Computed values

* PbBi2O4 (R-3m): vdW-DF3-opt2 unit cell volume (hexagonal axes, 21 atoms) 411.8 Å³, volume per atom 19.61 Å³
* Heusler alloy Ru2TiGe: OFR2 unit cell volume (16 atoms) 218.2 Å³, volume per atom 13.64 Å³
* Pb2HgSn3S6 (C2/m): HSEsol unit cell volume 589.5 Å³, number of atoms in the cell 24
* CsRbTlInO4 (P2/m): r2SCAN volume of the unit cell 135.1 Å³, number of formula units Z 1
* La3Mn4AmO12 (Pm): r2SCAN+U conventional cell volume (Z = 1) 241.8 Å³
* ZnIn2S4 (indium zinc sulfide) (P-3m1): r2SCAN+rVV10 volume of the unit cell 161.5 Å³, number of atoms in the cell 7, volume per atom 23.07 Å³
* LiTaNb2O8 (Cm): PBEsol volume of the unit cell (Z = 2) 318.3 Å³, volume per atom 13.26 Å³
* CsBeF3 (Pm-3m): r2SCAN0 cell volume (5 atoms) 62.65 Å³
* Y2O3 (P42/mcm): PET-MAD-S 1.6 (machine-learned potential) unit cell volume 160.0 Å³, number of atoms in the cell 10, volume per atom 16.00 Å³
* Sr6Te5Se (C2/m): optB88-vdW unit cell volume (Z = 2) 866.6 Å³
* double perovskite strontium nickel tungstate (I4/m): PET-OMat-S (machine-learned potential) (remark: not the ground state) unit cell volume 255.8 Å³, number of atoms in the cell 20, volume per atom 12.79 Å³
* SnGeO2 (P21): PET-OMat-S (machine-learned potential) volume of the conventional unit cell 136.5 Å³, number of formula units Z 2
* BaPdF4 (Cmc2_1): r2SCAN+rVV10 cell volume V 383.0 Å³, number of formula units Z 4
* kermesite (antimony oxysulfide) (P-1): r2SCAN+D4 volume of the unit cell (20 atoms) 450.0 Å³
* Sb2STe2 (R3m): PBE+D3(BJ) unit cell volume (hexagonal axes) 426.6 Å³, number of atoms in the cell 15
* ZnSiN2 (zinc silicon nitride) (P3m1): PBEsol volume of the conventional unit cell 41.84 Å³, number of formula units Z 1
* Na7CdBC57 (P1): r2SCAN volume of the unit cell (Z = 1) 740.5 Å³, volume per atom 11.22 Å³
* Ga2AlAsSb2 (P3m1): r2SCAN unit cell volume (6 atoms) 160.9 Å³
* WNb (Pm-3m): PBEsol conventional cell volume (Z = 1) 32.97 Å³, volume per atom 16.49 Å³
* Hf3C2F (P-3m1): r2SCAN+D3(BJ)-ATM unit cell volume 79.07 Å³, number of atoms in the cell 6
* Ru2PtNi2Al5 (P4/mmm): PET-OMat-S (machine-learned potential) cell volume 132.4 Å³, number of formula units Z 1, volume per atom 13.24 Å³
* EuAg23MgAl7F48 (P1): r2SCAN volume of the unit cell 1040 Å³, number of atoms in the cell 80
* Ba2PdGaO2 (P4/nmm): r2SCAN unit cell volume (Z = 2) 240.2 Å³
* PbZn4S5 (I-4m2): LDA unit cell volume 419.7 Å³, number of atoms in the cell 20, volume per atom 20.98 Å³